* ZrNbCo (No. 46): r2SCAN heat of formation -0.09 eV atom⁻¹
* Ho5Ir3 (No. 193): r2SCAN heat of formation -0.89 eV atom⁻¹
* C11H19N3O6 (No. 2): r2SCAN+rVV10 heat of formation -0.46 eV atom⁻¹
* Cs2BaCd2Se4 (No. 12): PET-OMat-S (machine-learned potential) heat of formation -1.18 eV atom⁻¹